DFT results

zircon-type scandium vanadate (No. 141), n-type conduction by PBEsol on HSE06 bands → all-valley density-of-states mass m_DOS at 300 K 1.1 m0, effective DOS at 300 K 2.9 ×10¹⁹ per cm³, modeled Seebeck coefficient at a carrier concentration of 1 × 10¹⁸ cm⁻³ and 300 K -450 uV/K, modelled peak thermoelectric power factor at 300 K 3.6 μW/(cm K²), high-frequency dielectric constant ε_∞ 4.30, ε_s 18.5
beta-gallium nitride, n-type conduction by PBEsol on HSE06 bands → all-valley density-of-states mass m_DOS at 300 K 0.20 m0, effective DOS at 300 K 0.22 ×10¹⁹ per cm³, modeled Seebeck coefficient at a carrier concentration of 1 × 10¹⁸ cm⁻³ and 300 K -250 uV/K, modelled peak thermoelectric power factor at 300 K 25 μW/(cm K²), high-frequency dielectric constant ε_∞ 5.20, ε_s 9.8